r²SCAN+rVV10 with HSE06 band edges gives Mg on the La site (MgLa) in cubic Bi$_{4}$Cu$_{3}$La$_{3}$ in I$\bar{4}$3d (growth conditions giving the lowest defect formation energy) an E$_{form}$ (E$_{F}$ at midgap) of 1.01 eV.
DFT (r2SCAN) gives Bi2Zr2O7 in Fd-3m a Zr–O nearest-neighbor distance of 2.10 angstrom and a Bi–O nearest-neighbor distance of 2.32 angstrom.
DFT (r2SCAN) predicts that orthorhombic Co$_{10}$LaZr in Pmmm has a volume of 13.8 Å³ per atom.
DFT (r2SCAN) predicts that monoclinic Au$_{3}$Ca$_{2}$Zn in Cm has a Ca 3d contribution to N(E$_{F}$) in states per eV per Ca atom of 0.36, an Au 5d contribution to N(E$_{F}$) in states per eV per Au atom of 0.047 and a Zn 3d contribution to N(E$_{F}$) in states per eV per Zn atom of 0.005.
DFT (r2SCAN) gives monoclinic CuPdSe$_{4}$ in C2/m a R(450 nm) of 69 %, a R(550 nm) of 72 %, a R(633 nm) of 71 % and a R(650 nm) of 71 %.
DFT (r2SCAN) predicts that Li3LaSb2 in P-3m1 has an effective hole mass parallel to the ab plane of 1.2 m0 and a hole effective mass along the c axis of 0.18 m0.
SevenNet-0 (machine-learned potential) gives HfPdAgAl in F-43m a volume of 17.2 Å³ per atom.
r²SCAN with HSE06 band edges predicts that the InAlAs$_{2}$(001)/AuIn$_{2}$ interface (remark: this method failed its lab check) has a φ$_{Bn}$ of 0.70 eV and a φ$_{Bp}$ of 0.66 eV.
r²SCAN+rVV10 shifted to the HSE06 gap gives monoclinic Ca$_{2}$Na$_{4}$P$_{4}$Sn in Cc a n(589 nm) at 3° from the a axis of 2.84, a b-axis refractive index at 589 nm of 2.91 and a refractive index (589 nm, nearly ⊥ ab plane) of 2.92.
Boltzmann equation in PET-MAD, on a structure that the potential relaxed and DFT didn't predicts that HgZnS2 in P3m1 (temperature: 300, grain: 20) has a Tr(κ$_{L}$)/3 at room temperature (BTE, ML interatomic potential) of 1.66 W/(m·K), a maximum directional lattice thermal conductivity κ$_{lat}$ at room temperature (BTE with MLIP force constants) of 1.91 W/(m·K), a κ$_{L}$ along the lowest-κ direction at room temperature (MLIP, BTE) of 1.17 W/(m·K), a lattice thermal conductivity anisotropy ratio κ$_{max}$/κ$_{min}$ at room temperature (BTE, machine-learned potential) of 1.62, an isotopically pure mean κ$_{L}$ at room temperature (MLIP, BTE) of 1.69 W/(m·K) and a mean relative phonon linewidth at room temperature (BTE, machine-learning potential) of 4.70 %.
BEEF-vdW predicts that orthorhombic PTaTi in Pnma (remark: doubtful: it includes the strain energy of another functional's geometry) has a formation energy per atom of -0.91 eV per atom.
r²SCAN+rVV10 with HSE06 band edges predicts that N on Se's site in Rb2Pd3Se4 in Fddd has a no. of unpaired electrons for defect charge +1 of 0.00, a no. of unpaired electrons for defect charge 0 of 1 and a no. of unpaired electrons for defect charge -1 of 0.00.
r²SCAN with HSE06 band edges gives interstitial H in Ca4TiN4 in P-1 (remark: further charges may be stable) an ε(−1/+1) − E$_{v}$ of 1.40 eV and an E$_{c}$ − ε(−1/+1) of 1.08 eV.
DFT (r2SCAN) predicts that La3Pd4Si4 in Immm has an imaginary part of the interband dielectric function at 0.5 eV of 65, an imaginary part of the interband dielectric function at 0.75 eV of 49, an imaginary part of the interband dielectric function at 1 eV of 27, an imaginary part of the interband dielectric function at 1.25 eV of 21, an imaginary part of the interband dielectric function at 1.5 eV of 14 and an imaginary part of the interband dielectric function at 2 eV of 8.1.
DFT (r2SCAN) gives trigonal Ge$_{2}$LaNi$_{2}$Sc in P$\bar{3}$m1 a B$_{0}$ of 110 GPa.
DFT (PBEsol) gives the (110) facet of tetragonal Co$_{4}$Fe$_{5}$ in I4/mmm (slab thickness = 11.9 Å) a work function Φ of 4.97 eV.
r²SCAN+rVV10 gives the (0001) facet of rhombohedral As$_{2}$HfSe$_{2}$ in R$\bar{3}$m a surface energy γ of 0.15 J m-2.
DFT (r2SCAN) predicts that monoclinic InO$_{8}$Se$_{2}$V in Pm has a rate of change of the band gap with pressure of 1.1 meV/GPa, a calculated band gap volume deformation potential of -0.04 eV, a calculated logarithmic volume derivative of the minimum direct bandgap of -0.09 eV and a K of 37.2 GPa.
HSE06 + spin-orbit coupling gives orthorhombic Ag$_{2}$Se$_{4}$SnSr in I222 a σ/τ (undoped, 300 K) of 4.9e-06 ×10¹⁸ per Ω m s, a σ/τ (undoped, 600 K) of 0.0058 ×10¹⁸ per Ω m s and a σ/τ (undoped, 900 K) of 0.077 ×10¹⁸ per Ω m s.
DFT (r2SCAN) gives hexagonal Al$_{3}$BTa$_{5}$ in P6$_{3}$/mcm a magnitude of e²qQ/h at the B site of 0.550 MHz and a highest zero-field quadrupole resonance frequency of the B nuclei of 0.275 MHz.
DFT (PBEsol) predicts that P substituting for Se in Bi3SeS3 in P21/m (1 in 4) has a density of states within about 0.4 eV of the Fermi energy of 0.290 states/eV per atom.
DFT (r2SCAN) gives rhombohedral Al$_{4}$Ir$_{2}$LaPd in R$\bar{3}$m a La quadrupolar asymmetry parameter η$_{Q}$ of 0.00, a V$_{zz}$(Pd) of 0.94 ×10²¹ V/m² and a Pd quadrupolar asymmetry parameter η$_{Q}$ of 0.00.
DFT (r2SCAN) predicts that tetragonal GeLa$_{2}$Ni$_{4}$P$_{3}$ in P4mm has a G-modulus of 66.8 GPa, an elastic modulus (E) of 166 GPa, a ν of 0.24, a crystallographic density D$_{x}$ of 7.08 g/cm3, a K of 101 GPa and a universal anisotropic index of 1.1.
r²SCAN+rVV10 gives C8H3BrO4Zn in P21/c an average atomic basin volume of zinc from Bader analysis of 11.0 Å3, an average atomic basin volume of hydrogen from Bader analysis of 6.3 Å3, an average atomic basin volume of carbon from Bader analysis of 9.0 Å3, an average atomic basin volume of oxygen from Bader analysis of 15.5 Å3 and an average atomic basin volume of bromine from Bader analysis of 36.2 Å3.
r²SCAN+rVV10 gives I$\bar{4}$2d ZnSnSb$_{2}$(110) covered by Pmc2$_{1}$ ScAlN$_{2}$(100) [wurtzite (11-20)] a work of separation per unit area of 1.03 J m-2, a shortest nearest-neighbor distance across the interface of 1.96 angstrom and an interfacial dipole shift of -2.27 eV.
DFT (r2SCAN) predicts that monoclinic F$_{8}$H$_{2}$PbPu in C2/m has an E above hull of 56 meV/atom, a cohesive energy of 4.25 eV per atom, a crystallographic density D$_{x}$ of 5.83 g/cm3 and a ΔE$_{f}$ with SOC of -2.744 eV per atom.
r²SCAN with HSE06 band edges gives the BP(110)/PtSn$_{2}$ interface (remark: this method failed its lab check) a φ$_{Bn}$ of 1.43 eV and a φ$_{Bp}$ of 0.51 eV.
r²SCAN+rVV10 predicts that rhombohedral SbSe$_{3}$Y in R$\bar{3}$ has an E above hull of 94 meV/atom, a cohesive energy of 4.20 eV per atom, a crystallographic density D$_{x}$ of 5.16 g/cm3 and a ΔE$_{f}$ with SOC of -1.140 eV per atom.
TPSS predicts that rhombohedral Al$_{2}$BaBi$_{2}$O$_{7}$ in R32 (remark: doubtful: it includes the strain energy of another functional's geometry) has a formation energy per atom of -2.30 eV per atom.
DFT (r2SCAN) predicts that Sc3Nb2C4 in C2/m has an imaginary part of the interband dielectric function at 0.5 eV of 50, an imaginary part of the interband dielectric function at 0.75 eV of 25, an imaginary part of the interband dielectric function at 1 eV of 15, an imaginary part of the interband dielectric function at 1.25 eV of 14, an imaginary part of the interband dielectric function at 1.5 eV of 14 and an imaginary part of the interband dielectric function at 2 eV of 16.
r²SCAN+rVV10 gives Na2Hf(BO3)2 in R-3 a G-modulus of 47 GPa and an elastic modulus (E) of 120 GPa.
DFT (r2SCAN) predicts that Pd3PtIn in P-1 has a ⟨q$_{Bader}$⟩(Pd) of -0.17 e, a ⟨q$_{Bader}$⟩(Pt) of -0.42 e and a ⟨q$_{Bader}$⟩(In) of 0.92 e.